DFT results

SrRuIrO$_6$ (strontium ruthenium iridium oxide) (#149), 300 K | r²SCAN | median mean free path of heat carriers: 24 nm | median group speed of heat-conducting phonon modes: 2.3 km s⁻¹ | thermal-conductivity-weighted median phonon lifetime: 11 ps
Zr$_3$O$_3$N$_2$ (#8), 600 K | r²SCAN | median mean free path of heat carriers: 39 nm | median group speed of heat-conducting phonon modes: 3.7 km s⁻¹ | thermal-conductivity-weighted median phonon lifetime: 8.7 ps
β-calcium tetraborate, 600 K | r²SCAN | median mean free path of heat carriers: 2.9 nm | median group speed of heat-conducting phonon modes: 3.2 km s⁻¹ | thermal-conductivity-weighted median phonon lifetime: 1.1 ps
FeCrIrO$_6$ (iron chromium iridium oxide) (#163), 600 K | r2SCAN+U | median mean free path of heat carriers: 10 nm | median group speed of heat-conducting phonon modes: 3.1 km s⁻¹ | thermal-conductivity-weighted median phonon lifetime: 2.8 ps
CoNb2S6 (P-1), at 600 K | r2SCAN+rVV10 | median mean free path of heat carriers: 15 nm | median group speed of heat-conducting phonon modes: 2.7 km s⁻¹ | thermal-conductivity-weighted median phonon lifetime: 4.7 ps
NaZnHSe (#166), 300 K | r²SCAN | median mean free path of heat carriers: 11 nm | median group speed of heat-conducting phonon modes: 1.8 km s⁻¹ | thermal-conductivity-weighted median phonon lifetime: 5.6 ps
Cu$_2$CrSe$_4$ (copper chromium selenide) (#121), 600 K | r2SCAN+rVV10 | median mean free path of heat carriers: 21 nm | median group speed of heat-conducting phonon modes: 1.9 km s⁻¹ | thermal-conductivity-weighted median phonon lifetime: 10 ps
NiHfF6 (R-3), at 300 K | r2SCAN+U | median mean free path of heat carriers: 14 nm | median group speed of heat-conducting phonon modes: 2.4 km s⁻¹ | thermal-conductivity-weighted median phonon lifetime: 5.7 ps
BaV$_2$O$_2$F$_8$ (#2), 300 K | r2SCAN+rVV10 | median mean free path of heat carriers: 8.9 nm | median group speed of heat-conducting phonon modes: 2.3 km s⁻¹ | thermal-conductivity-weighted median phonon lifetime: 3.7 ps
zinc-blende GaP (F-43m), at 600 K | r²SCAN | median mean free path of heat carriers: 270 nm | median group speed of heat-conducting phonon modes: 3.3 km s⁻¹ | thermal-conductivity-weighted median phonon lifetime: 72 ps
Zn$_4$MnS$_5$ (zinc manganese sulfide) (#156), 600 K | r²SCAN | median mean free path of heat carriers: 100 nm | median group speed of heat-conducting phonon modes: 2.5 km s⁻¹ | thermal-conductivity-weighted median phonon lifetime: 40 ps
Ca$_5$Te$_4$Se (#71), 300 K | r2SCAN+rVV10 | median mean free path of heat carriers: 53 nm | median group speed of heat-conducting phonon modes: 2.1 km s⁻¹ | thermal-conductivity-weighted median phonon lifetime: 24 ps